DFT results

Crystal & Space group & System & Functional & Remark & Result \\
\hline
CaO4 & C2/c & - & LAK & doubtful: it includes the strain energy of another functional's geometry & energy of formation -1.13 eV per atom \\
intermetallic U$_2$Pt$_2$Sn & P4/mbm, tetragonal & sheared by +3% between the [100] and [001] axes & PBEsol & - & net moment 0.73 μB per atom \\
cubic Mo$_3$Ge(100) on top of cubic MgAg(100) & - & - & r2SCAN+rVV10 & - & work of separation 2.63 J/m²; shortest distance across 2.59 Å; contact potential -0.176 eV \\
SrSc4Cu5 & P4/mmm & - & r2SCAN & - & reflectance (450 nm) 32 %; reflectance (550 nm) 40 %; reflectance (633 nm) 47 %; reflectance (650 nm) 48 % \\